DFT results

| Crystal | Space group | Method | Result |
|---|---|---|---|
| tetragonal TiCo2Al5 | I4/mmm, no. 139 | vdW-DF-cx | unit cell volume (Z = 2) 217.3 Å³ |
| orthorhombic MoO3 (molybdenum trioxide) | Ama2, no. 40 | r²SCAN+rVV10 | unit cell volume 241.0 Å³; number of formula units Z 4; volume per atom 15.06 Å³ |
| SnSi2O6 | C2 | MACE-MPA-0 (machine-learned potential) | unit cell volume (18 atoms) 268.1 Å³; volume per atom 14.89 Å³ |
| LaRh2B2C | I4/mmm | SevenNet-l3i5 (machine-learned potential) | unit cell volume (12 atoms) 158.0 Å³; volume per atom 13.16 Å³ |